* ordered Cs₀.₅Rb₀.₂₅K₀.₂₅CdP in C2/m: DFT (r2SCAN) unit cell volume (24 atoms) 741.6 Å³
* WRu3CoSi5 in P4mm: r2SCAN+rVV10 unit-cell volume 122.3 Å³, number of formula units Z 1
* Rh3In4 in R-3m: DFT (r2SCAN) unit-cell volume (hexagonal axes) 384.4 Å³, number of formula units Z 3
* rocksalt strontium oxide in Fm3̄m: DFT (PBEsol) unit cell volume (Z = 4) 134.4 Å³
* ordered Sc₀.₅In₀.₅N in I4₁/amd: rev-vdW-DF2 volume of the conventional unit cell (16 atoms) 193.9 Å³
* Rb3KBe2F8 in P-3m1: DFT (r2SCAN) unit-cell volume 232.4 Å³, number of atoms in the cell 14
* Co₃CrSc₂ in R3̄m: DFT (r2SCAN) unit-cell volume (hexagonal axes, 18 atoms) 240.9 Å³
* Ba13Ta16O48 in P-6m2: DFT (r2SCAN) conventional cell volume (77 atoms) 1166 Å³